Simulation summary

rhombohedral CaZn₃(CO₃)₄ (#155), (01-12) face, outermost layer O, subsurface O, ZnC, O and O, from the bulk band edges | r2SCAN meta-GGA | surface electron affinity: 2.27 eV
monoclinic Pb₂UTeO₈ (#14), (001) face, outermost layer O, subsurface Pb, from the bulk band edges | r2SCAN meta-GGA | surface electron affinity: 4.06 eV
AgMg2InSe4 (Cm), (010) surface, ending in AgMg2InSe4 over AgMg2InSe4, from the bulk band edges | r2SCAN+rVV10 | surface electron affinity: 4.85 eV
tetragonal CrGeWO₆ (#102), (100) face, outermost layer 3 O, subsurface CrGeW, from the bulk band edges | r2SCAN+U | surface electron affinity: 4.84 eV
Co3Sb4O6F6 (R3), (10-11) surface, ending in Sb over O (out of OF) and OF, from the bulk band edges | HSE06 hybrid DFT | surface electron affinity: 2.49 eV
orthorhombic Ag₂SeO₄ (#70), (010) face, outermost layer 2 O, subsurface Ag, from the bulk band edges | HSE06 hybrid DFT | surface electron affinity: 5.24 eV
Gd4Al4O11 (Pm), (100) surface, ending in 2 O over O, Gd2Al2, O, 2 O, 2 O and O, from the bulk band edges | HSE06 hybrid DFT | surface electron affinity: 1.18 eV
tetragonal CaLa₂Se₄ (#122), (001) face, outermost layer half a layer of La, subsurface 2 Se, from the bulk band edges | r2SCAN+rVV10 | surface electron affinity: 2.63 eV
Sb₂SeTe₂, neutral Te_Se in a sheet, supercell of 20 atoms | r2SCAN meta-GGA (remark: doubtful) | electron affinity: 4.46 eV
TiGeO4 (Cmmm), (110) surface, ending in O over Ge, from the bulk band edges | HSE06 hybrid DFT | surface electron affinity: 6.53 eV
InS (I4/mmm), (110) surface, ending in InS over InS, from the bulk band edges | HSE06 hybrid DFT | surface electron affinity: 4.27 eV
monoclinic MnF₅ (#4), (021) face, outermost layer F (out of MnF₄), subsurface half a layer of F, half a layer of F, Mn (out of MnF), half a layer of F and F, from the bulk band edges | r2SCAN+rVV10 (remark: The electron affinity lies outside the usual range, so it may be wrong) | surface electron affinity: 9.52 eV